DFT results

## Li5Pt2H12 (lithium platinum hydride) (space group R-3m, no. 166)
r²SCAN results
H-s PDOS at EF: 0.044 per eV per atom of any kind